## FeRuV2 (P4/mmm, #123)
LAK results
remark: doubtful
net magnetic moment: 0.9 μB per formula unit